YbCo3P2 [Pmmn]
functional: r2SCAN meta-GGA
E_hull: 0.0 meV/atom
atomisation energy per atom: 4.65 eV/atom
electronic density of states at the Fermi level N(E_F): 0.65 per eV per atom
unenhanced Sommerfeld coefficient γ: 9.18 mJ/(mol K²)
density ρ: 8.96 g/cm³
spin-orbit-corrected formation energy per atom: -0.838 eV/atom

Ba2NiCuN [P4/mmm]
functional: r2SCAN meta-GGA
E_hull: 72 meV/atom
atomisation energy per atom: 3.78 eV/atom
electronic density of states at the Fermi level N(E_F): 0.45 per eV per atom
unenhanced Sommerfeld coefficient γ: 5.25 mJ/(mol K²)
density ρ: 5.90 g/cm³

Pd3InAl2 [P4/mmm]
functional: r2SCAN meta-GGA
E_hull: 17 meV/atom
atomisation energy per atom: 4.44 eV/atom
electronic density of states at the Fermi level N(E_F): 0.25 per eV per atom
unenhanced Sommerfeld coefficient γ: 3.60 mJ/(mol K²)
density ρ: 8.83 g/cm³

Sc3Pt12Al [P4/mmm]
functional: r2SCAN meta-GGA
E_hull: 3 meV/atom
atomisation energy per atom: 6.26 eV/atom
electronic density of states at the Fermi level N(E_F): 0.67 per eV per atom
unenhanced Sommerfeld coefficient γ: 25.1 mJ/(mol K²)
density ρ: 16.78 g/cm³
spin-orbit-corrected formation energy per atom: -0.989 eV/atom

YReB4 [Pbam]
functional: r2SCAN meta-GGA
E_hull: 0.0 meV/atom
atomisation energy per atom: 6.71 eV/atom
electronic density of states at the Fermi level N(E_F): 0.26 per eV per atom
unenhanced Sommerfeld coefficient γ: 3.66 mJ/(mol K²)
density ρ: 8.51 g/cm³
spin-orbit-corrected formation energy per atom: -0.629 eV/atom

TiNb2Se6 [C2/m]
functional: r2SCAN+rVV10
E_hull: 35 meV/atom
atomisation energy per atom: 4.92 eV/atom
electronic density of states at the Fermi level N(E_F): 0.56 per eV per atom
unenhanced Sommerfeld coefficient γ: 11.97 mJ/(mol K²)
density ρ: 5.93 g/cm³

Sc6Mn2Sb [Immm]
functional: r2SCAN meta-GGA
E_hull: 92 meV/atom
atomisation energy per atom: 3.95 eV/atom
electronic density of states at the Fermi level N(E_F): 0.61 per eV per atom
unenhanced Sommerfeld coefficient γ: 12.96 mJ/(mol K²)
density ρ: 4.26 g/cm³
spin-orbit-corrected formation energy per atom: -0.264 eV/atom

Hf2TiPt9 [P4/mmm]
functional: r2SCAN meta-GGA
E_hull: 8 meV/atom
atomisation energy per atom: 6.78 eV/atom
electronic density of states at the Fermi level N(E_F): 0.12 per eV per atom
unenhanced Sommerfeld coefficient γ: 3.5 mJ/(mol K²)
density ρ: 18.98 g/cm³
spin-orbit-corrected formation energy per atom: -1.041 eV/atom